First-principles data

PET-OMat-S (machine-learned potential) gives orthorhombic FeVO₄ (#63) a unit cell volume of 298.7 Å³ and a number of formula units Z of 4.

r2SCAN meta-GGA predicts that orthorhombic ScTiNO₂ (#74) has a unit cell volume of 214.4 Å³ and a number of formula units Z of 4.

r2SCAN+rVV10 predicts that orthorhombic KHoZnSe₃ (#63) has a unit cell volume (Z = 4) of 634.3 Å³.

DFT (PBEsol) predicts that monoclinic HfZr₇N₈ (#12) has a unit cell volume (32 atoms) of 375.6 Å³ and a volume per atom of 11.74 Å³.

PET-OMat-S+D3(BJ) (machine-learned potential) gives rhombohedral Te₂Se (#160) a unit cell volume (hexagonal axes) of 264.8 Å³, a number of formula units Z of 3 and a volume per atom of 29.42 Å³.

DFT (PBEsol) predicts that KLiZnO2 (C2/m) has a unit cell volume (Z = 4) of 254.1 Å³ and a volume per atom of 12.71 Å³.

r2SCAN meta-GGA predicts that cubic SrSnO3 (Pm-3m) has a unit cell volume (5 atoms) of 67.27 Å³ and a volume per atom of 13.45 Å³.

GFN1-xTB (tight binding) predicts that monoclinic SnSi₃ (#6) has a unit cell volume of 290.6 Å³ and a number of atoms in the cell of 12.

r2SCAN+rVV10 gives triclinic AlP₃N₃HBr₄Cl₆ (#2) a unit cell volume of 879.8 Å³, a number of formula units Z of 2 and a volume per atom of 24.44 Å³.

MACE-MPA-0 (machine-learned potential) predicts that triclinic Ga₄Al₄SiGe₃O₂₀ (#1) has a unit cell volume of 387.4 Å³, a number of formula units Z of 1 and a volume per atom of 12.11 Å³.

DFT (PBEsol) predicts that trigonal SnO₂ (#154) has a unit cell volume of 148.1 Å³, a number of formula units Z of 3 and a volume per atom of 16.45 Å³.

TPSS predicts that Rb2AuAlF6 (Fm-3m) has a unit cell volume (40 atoms) of 653.4 Å³.

r2SCAN+rVV10 gives hexagonal Sc₆MnAs₂ (#189) a unit cell volume (9 atoms) of 176.3 Å³ and a volume per atom of 19.59 Å³.

r2SCAN meta-GGA gives CuZn2Ga (P4/mmm) a unit cell volume of 56.48 Å³, a number of atoms in the cell of 4 and a volume per atom of 14.12 Å³.

DFT (PBEsol) predicts that monoclinic LaAg₃Al (#8) has a unit cell volume of 207.1 Å³, a number of atoms in the cell of 10 and a volume per atom of 20.71 Å³.

SG4 predicts that tetragonal Sc₆HfZrCu₄ (#139) has a unit cell volume of 447.7 Å³ and a number of formula units Z of 2.